Simulation summary

We ran r2SCAN+rVV10 with HSE06 band edges on an Al vacancy (V_{Al}) in ordered In₀.₈₇₅Al₀.₁₂₅As in F4̄3m, No. 216 (remark: further charges may be stable) and found that its (+1/−3) thermodynamic transition level above the valence band edge is 0.52 eV and its (+1/−3) thermodynamic transition level below the conduction band edge is 0.18 eV.

When Cm₂O₂(CN₂) in P3̄m1, No. 164 is calculated with r²SCAN, the valence-band separation Ev1 − Ev2 within the VBM spin channel is 0.00 eV.

We ran r2SCAN+rVV10 on Cs2TaSBr5 in I4mm and found that its elastic stiffness C11 is 32.0 GPa, its elastic stiffness C12 is 5.8 GPa, its elastic stiffness C13 is 10.9 GPa, its elastic stiffness C33 is 22.4 GPa, its elastic stiffness C44 is 10.2 GPa and its elastic stiffness C66 is 4.8 GPa.

When C₁₃H₈F₂N₄S in C2/c, No. 15 is calculated with r2SCAN+rVV10 shifted to the HSE06 gap, the computed onset–gap separation (E_onset − E_gap) is 0.02 eV, the direct optical absorption onset E_onset at 10 μm⁻¹ is 2.67 eV, the direct contribution to the absorption coefficient at 589 nm is 0.00 per μm and the photovoltaic efficiency limit of a 0.5 μm film from direct optical transitions is 13.0 %.

We ran r2SCAN+rVV10 on CsSrHoCl₆ in P312, No. 149 (remark: 4f levels left out) and found that its energy above the convex hull is 63 meV atom⁻¹ and its calculated density is 3.03 g/cc.

When LaFe₂Ga in Pmma, No. 51 is calculated with r²SCAN, the Ga quadrupolar coupling constant CQ (absolute value) is 15.0 MHz and the max. NQR freq. (Ga) is 7.75 MHz.

When AgAu₄Zn₄ in I4/m, No. 87 is calculated with r²SCAN, the unscreened intraband plasma energy is 7.72 eV, the lowest principal unscreened plasma frequency is 7.57 eV, the plasmonic quality factor −ε1/ε2 at 633 nm is 1.3, the αs (opaque sample) is 19 %, the VLT (10 nm film) is 29 % and the hyperbolic bandwidth is 0.00 eV.

When NaCdInCl₆ in P312, No. 149 is calculated with PET-MAD-S 1.6+D3(BJ) (machine-learned potential), the lowest zone-center optical phonon frequency (negative if imaginary) is 45.87 cm^-1.

When CaCTeO₅ in Pbca, No. 61 is calculated with r²SCAN, the B0 is 62 GPa.

When a-Si₀.₆₅Al₀.₂Ca₀.₁₅O₁.₇₅ is calculated with r²SCAN (remark: a learned potential made the glass), the static dielectric constant is 5.760.

When Na₂Li₂B₂O₅ in Cmcm, No. 63 is calculated with r²SCAN, the avg. on-site spring constant k of Na is 58 N/m, the avg. on-site spring constant k of Li is 89 N/m, the avg. on-site spring constant k of B is 635 N/m and the avg. on-site spring constant k of O is 339 N/m.

When ScO₂ (scandium dioxide) in I4₁/amd, No. 141 is calculated with RPA@r2SCAN, the formation energy from the elements is -2.68 eV/atom.

We ran r2SCAN+rVV10 on PtBi₃ in P2₁/m, No. 11 and found that its hyperbolic bandwidth is 0.00 eV and its interband ε2 averaged over 800–2500 nm is 45.

When BaCu₈Zn₄ in I4/mmm, No. 139 is calculated with r²SCAN, the Vzz(Ba) is 5.84 ×10²¹ V/m², the ηQ(Ba) is 0.00, the Ba quadrupolar coupling constant CQ (absolute value) is 33.4 MHz, the max. NQR freq. (Ba) is 16.7 MHz, the Vzz(Zn) is 3.92 ×10²¹ V/m² and the ηQ(Zn) is 0.49.

We ran r2SCAN+D3(BJ)-ATM on Cs₂PdH₆ in Fm3̄m, No. 225 (remark: without LO-TO splitting) and found that its highest Γ-point phonon frequency is 1965 cm^-1.

When Ta₃GeB₂ in P6₃/mmc, No. 194 is calculated with r²SCAN, the interband ε2 at 0.5 eV is 21, the interband ε2 at 0.75 eV is 25, the interband ε2 at 1 eV is 29, the interband ε2 at 1.25 eV is 22, the interband ε2 at 1.5 eV is 24 and the interband ε2 at 2 eV is 23.

We ran r²SCAN on NbVFe in Amm2 and found that its elastic stiffness C44 is 78.5 GPa, its elastic stiffness C55 is 69.2 GPa and its elastic stiffness C66 is 80.3 GPa.

We ran r2SCAN shifted to the HSE06 gap on MgIn₂F₈ in C2/m, No. 12 and found that its long-wavelength index of refraction is 1.49, its electronic contribution to the dielectric constant is 2.21, its real refractive index (589 nm) is 1.49, its birefringence Δn at long wavelengths is 0.027, its birefringence value (Δn) at λ = 589 nm is 0.028 and its Vd is 81.

We ran the study of adsorption in BEEF-vdW (on RPBE's structures) on Cu₇Al₃(5 1 0) surface in C2/m, No. 12 and found that its BEEF-vdW error estimate for E_ads(S) is 0.18 eV.

When Hf4Zn3Al in Pmm2 is calculated with r²SCAN, the absorption cross section per particle volume (C_abs/V) for a small sphere immersed in water, 400 to 700 nm is 20 μm²/μm³ and the absorption cross section per particle volume (C_abs/V) for a small sphere immersed in water, 700 to 1350 nm is 7.2 μm²/μm³.

When tetrataenite (FeNi) (+1.2% [001] uniaxial strain) is calculated with GGA-PBEsol, the unit-cell edge length a is 2.462 Å, the lattice parameter c is 3.567 Å, the calculated density is 8.800 g/cc, the average nearest-neighbor distance is 2.462 Å, the shortest center-to-vertex distance in the Ni coordination polyhedron is 2.462 Å and the longest Ni–X distance (X = first-shell neighbor) is 2.492 Å. When unstrained FeNi (tetrataenite, P4/mmm) is measured, the density is 8.28 g/cm³. When unstrained FeNi (tetrataenite, tetraauricupride type, P4/mmm) is measured, a = 2.533, c = 3.582 Å (primitive tetragonal cell, Z=1).

When Cd₉Al₂Zn₁₃O₂₄ in P3, No. 143 (long dopant–dopant distance) is calculated with GGA-PBEsol (remark: doubtful: the moment doesn't fit the electron count, so bands are partly filled on this k-mesh), the total magnetic moment per cell is 0.847 μ_B and the largest single-site spin moment (m_max) is 0.024 μ_B.

When Sr₂Au₈Bi in C2/m, No. 12 is calculated with r²SCAN, the reflectivity at 450 nm is 55 %, the reflectivity at 550 nm is 61 %, the reflectivity at 633 nm is 64 % and the reflectivity at 650 nm is 64 %.

We ran r²SCAN on Li₃AmAs₂ in P3̄m1, No. 164 and found that its ⟨q_Bader⟩(Li) is 0.85 e, its ⟨q_Bader⟩(Am) is 1.40 e and its ⟨q_Bader⟩(As) is -1.98 e.